First-principles data

## stannite Cu2CdGeTe4(001) slab, terminated by a half layer of Cu, with 2 Te beneath
r²SCAN+rVV10 results
Cu surface-atom displacement along the outward normal, referenced to the slab center: -1.25 Å

## Ir-Co-Ni compound Ir2CoNi (#139)
PBEsol results
near-Fermi-level density of states (DOS, window half-width ≈ 0.4 eV): 1.441 states/eV per atom
spin polarisation near the Fermi level: -13.18 %
Hill shear modulus: 166.1 GPa
VRH Young's modulus: 422.1 GPa
elastic stiffness constant C11: 503.5 GPa
elastic stiffness constant C12: 225.2 GPa